Calculated properties

Ca2MgSbAs (Cmc2_1) / r²SCAN and r²SCAN+rVV10 (remark: signs depend on the cell's orientation) / linear electro-optic coefficient r33: -1.28 pm/V / linear electro-optic coefficient r42: 0.69 pm/V / linear electro-optic coefficient r51: -0.58 pm/V / linear electro-optic coefficient r23: 0.51 pm/V / linear electro-optic coefficient r13: -0.17 pm/V
K2PbO3 (potassium plumbate) (Cmc2_1) / r2SCAN (remark: signs depend on the cell's orientation) / linear electro-optic coefficient r42: 3.01 pm/V / linear electro-optic coefficient r23: 2.27 pm/V / linear electro-optic coefficient r51: -1.44 pm/V / linear electro-optic coefficient r13: -0.66 pm/V / linear electro-optic coefficient r33: 0.31 pm/V
LaAg5F8 (I-4m2) / r2SCAN (remark: signs depend on the cell's orientation) / linear electro-optic coefficient r13: 0.47 pm/V / linear electro-optic coefficient r51: 0.28 pm/V
ZnBeSe2 (Pmn2_1) / r2SCAN (remark: signs depend on the cell's orientation) / linear electro-optic coefficient r42: -1.00 pm/V / linear electro-optic coefficient r23: -0.99 pm/V / linear electro-optic coefficient r13: 0.88 pm/V / linear electro-optic coefficient r51: 0.86 pm/V / linear electro-optic coefficient r33: -0.04 pm/V
Ba5Si2N6 (P2_12_12_1) / r2SCAN (remark: signs depend on the cell's orientation) / linear electro-optic coefficient r63: 1.61 pm/V / linear electro-optic coefficient r41: 1.57 pm/V / linear electro-optic coefficient r52: 1.22 pm/V
Ca3Lu4O9 (R3) / r2SCAN (remark: signs depend on the cell's orientation) / linear electro-optic coefficient r11: 1.86 pm/V / linear electro-optic coefficient r33: -1.17 pm/V / linear electro-optic coefficient r51: -0.48 pm/V / linear electro-optic coefficient r22: 0.15 pm/V / linear electro-optic coefficient r13: -0.12 pm/V / linear electro-optic coefficient r41: 0.04 pm/V
Ag3PS4 (Pmn21) / r2SCAN (remark: signs depend on the cell's orientation) / linear electro-optic coefficient r33: 3.89 pm/V / linear electro-optic coefficient r13: -2.83 pm/V / linear electro-optic coefficient r51: -2.00 pm/V / linear electro-optic coefficient r23: -1.89 pm/V / linear electro-optic coefficient r42: -1.53 pm/V
Na3Ca3InP4 (P63mc) / r2SCAN (remark: signs depend on the cell's orientation) / linear electro-optic coefficient r13: 3.47 pm/V / linear electro-optic coefficient r51: 2.48 pm/V / linear electro-optic coefficient r33: -1.21 pm/V
Ba2ZnGe2OS6 (P-42_1m) / r2SCAN (remark: signs depend on the cell's orientation) / linear electro-optic coefficient r63: 0.88 pm/V / linear electro-optic coefficient r41: 0.68 pm/V
Zn2VIO7 (Pc) / r2SCAN (remark: signs depend on the cell's orientation) / linear electro-optic coefficient r51: -4.01 pm/V / linear electro-optic coefficient r42: -3.00 pm/V / linear electro-optic coefficient r23: -2.96 pm/V / linear electro-optic coefficient r33: -2.14 pm/V / linear electro-optic coefficient r31: -2.05 pm/V / linear electro-optic coefficient r21: 1.78 pm/V
Bi6TiO8(PO4)2 (C2) / r2SCAN (remark: signs depend on the cell's orientation) / linear electro-optic coefficient r41: 0.93 pm/V / linear electro-optic coefficient r52: 0.32 pm/V